DFT results

[the RPA on formation and cohesion (on r²SCAN's orbitals)] CaRu3B2 (space group P6/mmm, No. 191): RPA-calculated E_form = -0.19 eV atom⁻¹, RPA atomization energy per atom = 5.60 eV atom⁻¹
[HSE06 + SOC] stannite Cu2CdSnTe4, electrons as charge carriers: peak τ-scaled power factor σS²/τ at 300 K = 4.6 ×10¹⁰ W/(m K² s), peak τ-scaled power factor σS²/τ at 600 K = 12 ×10¹⁰ W/(m K² s), peak τ-scaled power factor σS²/τ at 900 K = 21 ×10¹⁰ W/(m K² s)